1. TiSHCl in R3m, #160, ε_biax = +0.8% in the (0001) plane: DFT-LDA direction-averaged hole mass mh (harmonic mean) 1.355 m_e, ΔE vs. the undeformed cell 1.312 meV/atom, average in-plane normal stress (+ tensile, − compressive) 2.015 GPa
2. Hf4N in Pm-3m, #221: r2SCAN meta-GGA B0 153 GPa
3. CaAgAl in Pnma, #62: r2SCAN meta-GGA elastic stiffness C11 90.1 GPa, elastic stiffness C12 27.0 GPa, elastic stiffness C13 48.9 GPa, elastic stiffness C22 102 GPa, elastic stiffness C23 50.7 GPa, elastic stiffness C33 78.1 GPa
4. C4H7N5O2 in P21/c: r2SCAN + SOC r2SCAN band gap with spin-orbit coupling 4.11 eV